Computed values

BiSc4Se3 in Pmmm, orthorhombic
functional: HSE
heat of formation: -1.48 eV atom⁻¹

Co5PaP2 in Immm, orthorhombic
functional: r²SCAN
heat of formation: -0.55 eV atom⁻¹

BaSbO4B in Pnma, orthorhombic
functional: r²SCAN
heat of formation: -2.46 eV atom⁻¹

VCu2SeS3 in Cm, monoclinic
functional: MS0
remark: doubtful: it includes the strain energy of another functional's geometry
heat of formation: -0.45 eV atom⁻¹

VPdGeSi in Pmn21
functional: r2SCAN+D3(BJ)-ATM
heat of formation: -0.25 eV atom⁻¹

ordered Sc0.8Al0.2N in I4/m, tetragonal
functional: r²SCAN
heat of formation: -1.95 eV atom⁻¹

HgBaGe2O6 in C2/c, monoclinic
functional: r²SCAN
heat of formation: -1.84 eV atom⁻¹

NbYS4 in P2/c, monoclinic
functional: GGA-PBEsol
heat of formation: -1.39 eV atom⁻¹

InHg2AuS4 in Cm, monoclinic
functional: PET-MAD-S 1.6 (machine-learned potential)
heat of formation: -0.32 eV atom⁻¹

Ni4Nb5As4 in I4/m, tetragonal
functional: r²SCAN
heat of formation: -0.59 eV atom⁻¹

MnTa2O6 in P-31m
functional: r2SCAN+U
heat of formation: -2.94 eV atom⁻¹

AlInLa2O6 in P2_1/c, monoclinic
functional: r²SCAN
heat of formation: -3.17 eV atom⁻¹

Ba2SrBiO6 in R-3
functional: r²SCAN
heat of formation: -2.18 eV atom⁻¹

In3Al2NSb4 in C2
functional: r²SCAN
heat of formation: -0.25 eV atom⁻¹

GaZr4Si in I422, tetragonal
functional: GGA-PBEsol
heat of formation: -0.68 eV atom⁻¹

CoNi14Zn in Amm2
functional: r²SCAN
heat of formation: 0.00 eV atom⁻¹

Mg2Sc6N in Fm-3m, cubic
functional: r²SCAN
heat of formation: -0.48 eV atom⁻¹

V3Mn2O8 in P31c, trigonal
functional: r2SCAN+U
heat of formation: -2.34 eV atom⁻¹

PdRb4O2 in R-3m, rhombohedral
functional: r2SCAN+rVV10
heat of formation: -0.91 eV atom⁻¹

LiTcO4 in P21/c
functional: r²SCAN
heat of formation: -1.79 eV atom⁻¹

SnSi9 in I-4
functional: LDA
heat of formation: 0.04 eV atom⁻¹

GaIr2Fe4Si in P-4m2, tetragonal
functional: r²SCAN
heat of formation: -0.32 eV atom⁻¹

BaPt2GeBi in P21/m
functional: r²SCAN
heat of formation: -0.75 eV atom⁻¹

GaCsTe2 in I-42d, tetragonal
functional: r2SCAN+rVV10
heat of formation: -0.83 eV atom⁻¹